Computed values

With r²SCAN, we obtain for Cr2Co5Ni (I4/mmm) (remark: another spin order may be lower) a total spin moment per formula unit of 13.56 μB.
With r2SCAN+U+rVV10, we obtain for monoclinic NaTlMnBr₄ (P2₁/m, No. 11) a total spin moment per formula unit of 0.00 μB.